First-principles data

We ran DFT-r2SCAN on SnTiZn2 (space group P4/mmm) and found that its nearest neighbours (Ti–Sn) is 2.85 Å and its nearest neighbours (Zn–Zn) is 2.85 Å.